Computed values

According to DFT-r2SCAN, Au3 Hf2 Rh1 [P4mm] has an atomic volume of 17.8 A^3/atom.
According to r2SCAN+rVV10, C₂H₂CdClN₃ [C2/c] has a m_e* of 0.63 m_e.